DFT results

Crystal; Space group; System; Functional; Remark; Electron effective mass [m_e]; lab value
C16H15BrN2S2; P-1; -; r2SCAN+rVV10; -; 2.70; -
CuAl2O4; Fd-3m; -; HSE; -; 2.10; -
LiIrS2; P-3m1; -; HISS; -; 0.53; -
Re2O3(PO4)2; Pnma; -; r²SCAN; -; 3.50; -
C12H14N2O6P2Zn; P-1; -; r2SCAN+rVV10; -; 11.00; -
Ba(OH)Cl·4H2O; P-1; -; r2SCAN+rVV10; -; 0.53; -
MgRh2O4; Pnma; -; r²SCAN; -; 1.40; -
CsCdInBr6; P312; -; r2SCAN+rVV10; -; 0.73; -
Rh4Sb4SeS3; R3; +3% biaxial strain in the (0001) plane; r²SCAN; doubtful; 2.69; -
Fr2AgBiCl6; Fm-3m; -; GAM; -; 0.41; -
ordered Hg0.2Cd0.8Te; Cm; on the lattice of HgZn4Te5; r2SCAN+rVV10; -; 0.09; -
LiMgAlF6; P321; -; r²SCAN; -; 0.58; -
Mg2GeO4; P-3m1; -; PBEsol+D3; -; 0.37; -
C12H12IN3O; P-1; -; r2SCAN+rVV10; -; 4.30; -
Fr3CrH6; Fm-3m; -; r²SCAN; -; 0.51; -
C5H5BrCuIN2; P21/c; -; r2SCAN+rVV10; -; 3.30; -
SiO2; P6222; -; mTASK; -; 0.54; SiO2 (amorphous): electron mass 0.5 m_e (film, tunnelling effective mass, thermally grown thin oxide, Fowler-Nordheim tunnelling)
tetragonal Na3PS4; P-421c; -; r²SCAN; -; 0.65; -
Ba2GaTiSe5; Cmc21; -; r2SCAN+rVV10; -; 0.37; -
Mg4SiGe3P2As6; P1; -; r²SCAN; doubtful; 0.68; -
Ca2GeB2O7; P-421m; -; r²SCAN; -; 0.60; -
Na3GaRh2O6; C2/m; -; r²SCAN; -; 2.30; -
Ba4BiI5; Immm; +1.12% shear strain between [010] and [001]; r²SCAN; -; 0.44; -
Co2P3O10; P21/m; -; r2SCAN+U; -; 4.70; -
Rb6Cl2I3Br; C2; -; r²SCAN; -; 0.38; -
SbGaO2S; P4mm; -; GGA-PBEsol; -; 0.30; -
CaPdH6; R-3m; -; GGA-PBEsol; -; 0.32; -
MgMnV4O12; C2; -; r2SCAN+U; -; 11.00; -
Tl3PaGe2Te6; C2/m; -; r2SCAN+rVV10; -; 12.00; -
Ba4SeSH4; Cmmm; -; r²SCAN; -; 0.52; -
Na6ICl5; C2/m; -; r2SCAN+rVV10; -; 0.39; -
K2CaCeTe4; P2/m; -; r2SCAN+rVV10; -; 42.00; -